At the DFT (r2SCAN) level, C15 Fe$_{2}$Np shows an energy above the convex hull of 16 meV/atom, a cohesive energy (E$_{coh}$) of 4.55 eV/atom, a N(E$_{F}$) of 1.40 per eV per atom, an unenhanced Sommerfeld coefficient γ of 9.90 mJ/(mol K²), a density of 12.27 g/cc and a formation energy per atom including spin-orbit coupling of -0.003 eV/atom.
At the DFT (r2SCAN) level, tetragonal In$_{2}$ScSr in P4/mmm, no. 123 shows an energy above the convex hull of 197 meV/atom, a cohesive energy (E$_{coh}$) of 3.02 eV/atom, a N(E$_{F}$) of 0.38 per eV per atom, an unenhanced Sommerfeld coefficient γ of 3.56 mJ/(mol K²) and a density of 5.54 g/cc.
According to DFT (r2SCAN), V2W5Cr in Pbam has an energy above the convex hull of 67 meV/atom, a cohesive energy (E$_{coh}$) of 6.60 eV/atom, a N(E$_{F}$) of 0.37 per eV per atom, an unenhanced Sommerfeld coefficient γ of 7.04 mJ/(mol K²), a density of 15.1 g/cc and a formation energy per atom including spin-orbit coupling of -0.006 eV/atom.
According to DFT (r2SCAN), monoclinic MoVSi$_{4}$ in C2/m, no. 12 has an energy above the convex hull of 38 meV/atom, a cohesive energy (E$_{coh}$) of 5.26 eV/atom, a N(E$_{F}$) of 0.34 per eV per atom, an unenhanced Sommerfeld coefficient γ of 4.74 mJ/(mol K²) and a density of 5.53 g/cc.
According to DFT (r2SCAN), Sc2ZrRh4Zn in R-3m has an energy above the convex hull of 31 meV/atom, a cohesive energy (E$_{coh}$) of 5.55 eV/atom, a N(E$_{F}$) of 0.26 per eV per atom, an unenhanced Sommerfeld coefficient γ of 4.80 mJ/(mol K²) and a density of 8.56 g/cc.
At the DFT (r2SCAN) level, cubic GaPtPdSc in F$\bar{4}$3m, no. 216 shows an energy above the convex hull of 36 meV/atom, a cohesive energy (E$_{coh}$) of 5.15 eV/atom, a N(E$_{F}$) of 0.45 per eV per atom, an unenhanced Sommerfeld coefficient γ of 4.24 mJ/(mol K²), a density of 10.82 g/cc and a formation energy per atom including spin-orbit coupling of -0.966 eV/atom.
According to DFT (r2SCAN), orthorhombic Ga$_{7}$Zn$_{2}$Mg in Cmmm, no. 65 has an energy above the convex hull of 128 meV/atom, a cohesive energy (E$_{coh}$) of 2.38 eV/atom, a N(E$_{F}$) of 0.32 per eV per atom, an unenhanced Sommerfeld coefficient γ of 7.5 mJ/(mol K²) and a density of 5.68 g/cc.
According to r2SCAN+rVV10, triclinic NiCsP in P$\bar{1}$, no. 2 has an energy above the convex hull of 0.0 meV/atom, a cohesive energy (E$_{coh}$) of 3.60 eV/atom, a N(E$_{F}$) of 0.46 per eV per atom, an unenhanced Sommerfeld coefficient γ of 3.27 mJ/(mol K²) and a density of 4.11 g/cc.
According to DFT (r2SCAN), MgCuIn3 in P21/c has an energy above the convex hull of 62 meV/atom, a cohesive energy (E$_{coh}$) of 2.60 eV/atom, a N(E$_{F}$) of 0.30 per eV per atom, an unenhanced Sommerfeld coefficient γ of 3.55 mJ/(mol K²) and a density of 6.85 g/cc.
According to DFT (r2SCAN), Mn2Pd9Ag in P4/mmm has an energy above the convex hull of 10 meV/atom, a cohesive energy (E$_{coh}$) of 4.11 eV/atom, a N(E$_{F}$) of 0.84 per eV per atom, an unenhanced Sommerfeld coefficient γ of 23.9 mJ/(mol K²) and a density of 10.81 g/cc.
At the DFT (r2SCAN) level, monoclinic Rh$_{2}$PdTe$_{4}$ in C2/m, no. 12 shows an energy above the convex hull of 19 meV/atom, a cohesive energy (E$_{coh}$) of 3.86 eV/atom, a N(E$_{F}$) of 0.46 per eV per atom, an unenhanced Sommerfeld coefficient γ of 7.56 mJ/(mol K²), a density of 8.49 g/cc and a formation energy per atom including spin-orbit coupling of -0.413 eV/atom.
At the DFT (r2SCAN) level, orthorhombic SrC$_{8}$ in Fddd, no. 70 shows an energy above the convex hull of 2 meV/atom, a cohesive energy (E$_{coh}$) of 7.03 eV/atom, a N(E$_{F}$) of 0.19 per eV per atom, an unenhanced Sommerfeld coefficient γ of 3.96 mJ/(mol K²) and a density of 2.97 g/cc.